Within HSE06, with r²SCAN's spin-orbit correction, Al4As4SeZn in No. 160 is found to have a computed band-gap energy (Eg) in the PV cell of 2.04 eV.